Task: estimate the r2SCAN+SOC result for Ba2LaF7 [#14].
Answer: bandgap (r2SCAN, SOC included) 6.87 eV

Task: estimate the r2SCAN+SOC result for C8H6F3NO [#2].
Answer: bandgap (r2SCAN, SOC included) 3.72 eV